DFT results

Ag₂CdSiTe₃Se (space group Cm, #8), conduction electrons; HSE06+SOC; Seebeck coefficient α for a doping density of 1e+18/cm³ at 300 K: -230 μV K⁻¹; Seebeck coefficient α for a doping density of 1e+19/cm³ at 300 K: -82 μV K⁻¹; Seebeck coefficient α for a doping density of 1e+20/cm³ at 300 K: -44 μV K⁻¹
metanatrolite (Na₂Al₂Si₃O₁₀) (space group C2, #5); DFT-r2SCAN; Fröhlich coupling constant α for electrons: 3.50; electron-polaron binding energy E_b: 189 meV; e⁻ polaron eff. mass: 1.0 mₑ; hole Fröhlich parameter α_h: 23.0; average ħω_LO: 51 meV
leningradite PbCu₃V₂O₈Cl₂; r²SCAN+U; calculated bandgap energy: 1.59 eV
Fm-3m Pd(110) on P42/mnm SnO2(110); r²SCAN+rVV10 with HSE06 band edges (remark: this method failed a lab check: a barrier's change between two metals on one substrate); electron injection barrier: 0.0236 eV; hole injection barrier: 2.83 eV